HSE06 hybrid DFT predicts that NaTbS2 (Fd-3m) (remark: 4f levels left out) has a calculated Eg of 3.0 eV.

r2SCAN meta-GGA predicts that kesterite Ag2ZnSiSe4 has a vibrational Helmholtz free energy at 50 K of 27 meV per atom, a vibrational Helmholtz free energy at 100 K of 21 meV per atom, a vibrational Helmholtz free energy at 200 K of -4 meV per atom, a vibrational Helmholtz free energy at 298 K of -41 meV per atom, a vibrational Helmholtz free energy at 600 K of -194 meV per atom and a vibrational Helmholtz free energy at 1000 K of -457 meV per atom.